Computed values

## CsCl-type LaIn [Pm-3m]
HSE06 results
cell volume V (Z = 1): 61.70 Å³

## orthorhombic Eu2TiO5
r2SCAN results
cell volume V: 450.6 Å³
number of atoms in the cell: 32
volume per atom: 14.08 Å³

## Th7In9 [Amm2, no. 38]
PBE results
cell volume V (Z = 2): 908.8 Å³
volume per atom: 28.40 Å³

## SnReSe4 [P-3m1, no. 164]
rev-vdW-DF2 results
cell volume V (Z = 1): 139.3 Å³

## B2AsSb [R3m]
PBE+D4 results
cell volume V (hexagonal axes): 189.8 Å³
number of atoms in the cell: 12
volume per atom: 15.82 Å³

## B31 RhGe
MACE-MPA-0 (a learned potential that was trained on PBE), at its own relaxed structure and not DFT's results
cell volume V: 123.8 Å³
number of atoms in the cell: 8

## B2 WMo [Pm-3m, no. 221]
LDA results
cell volume V: 30.34 Å³
number of formula units Z: 1
volume per atom: 15.17 Å³

## TmNiAs [P63/mmc]
PBE results
cell volume V (Z = 4): 212.2 Å³

## SrPtGe3 [I4mm, no. 107]
r2SCAN results
cell volume V: 205.9 Å³
number of formula units Z: 2

## Sb2SiSe5 [P2_1/c, no. 14]
r²SCAN+rVV10 results
cell volume V: 1792 Å³
number of atoms in the cell: 64

## Sc2O3 [R-3c]
r²SCAN+rVV10 results
cell volume V (hexagonal axes): 351.2 Å³
number of formula units Z: 6

## Pd8AgZn2 [C2/m, no. 12]
PBEsol results
cell volume V (Z = 2): 318.2 Å³
volume per atom: 14.47 Å³

## MAX-phase Hf2SnN
r2SCAN results
cell volume V (Z = 2): 132.9 Å³
volume per atom: 16.61 Å³

## MoPtSi [F-43m, no. 216]
PET-OMat-S (machine-learned potential) results
cell volume V (12 atoms): 208.6 Å³

## BaNbO3 [P6_3/mmc, no. 194]
r2SCAN results
cell volume V: 425.4 Å³
number of formula units Z: 6

## Sr2OsO6 [P-3, no. 147]
r²SCAN+D3(BJ) results
cell volume V: 112.3 Å³
number of atoms in the cell: 9
volume per atom: 12.48 Å³

## ordered Hf0.75Ti0.25O2 [I-42m, no. 121]
PBEsol results
cell volume V (24 atoms): 258.7 Å³

## TaIrCu2 [P4/mmm, no. 123]
PBE results
cell volume V (4 atoms): 57.10 Å³

## Ba3CoC4 [C2/m, no. 12]
r2SCAN results
cell volume V (16 atoms): 338.6 Å³

## ordered Mg0.5Hg0.5Te5 [C2/m, no. 12]
PET-OMAD-S (machine-learned potential) results
cell volume V: 747.9 Å³
number of atoms in the cell: 24

## Ge5Sn7 [Pmm2, no. 25]
PET-OMAD-S (machine-learned potential) results
cell volume V (Z = 1): 354.7 Å³

## VBr2 [P312, no. 149]
r²SCAN+U results
cell volume V: 232.0 Å³
number of atoms in the cell: 9

## Hf6N2Po [C2221]
r2SCAN results
cell volume V: 650.5 Å³
number of atoms in the cell: 36

## RuIrCo3 [I4mm]
PBEsol results
cell volume V: 117.8 Å³
number of atoms in the cell: 10

## Li4Zn4As3P [P-43m]
PBEsol results
cell volume V (12 atoms): 198.1 Å³

## BaRh2Mg3 [P6/mmm, no. 191]
PBEsol results
cell volume V: 129.2 Å³
number of formula units Z: 1

## ZnNiO2 [P4/mmm, no. 123]
r²SCAN+U results
cell volume V (Z = 1): 37.72 Å³

## cubic CdSe [F-43m, no. 216]
Stillinger-Weber (force field) results
cell volume V (Z = 4): 221.5 Å³

## HfPt6Ag [P4/mmm, no. 123]
r2SCAN results
cell volume V: 126.9 Å³
number of formula units Z: 1
volume per atom: 15.86 Å³

## FeVO4-IV
r²SCAN+U results
cell volume V: 119.0 Å³
number of formula units Z: 2

## RbNbO3 [R3m, no. 160]
r2SCAN results
cell volume V (hexagonal axes): 205.8 Å³
number of atoms in the cell: 15

## IrGeP [Pmn2_1, no. 31]
PET-OMat-S (machine-learned potential) results
cell volume V (6 atoms): 97.51 Å³